{"formula": "Sr3In4O9", "sg": "R32", "xc": "HSE06", "unit-cell volume (hexagonal axes) [Å³]": 704.3, "number of formula units Z": 3}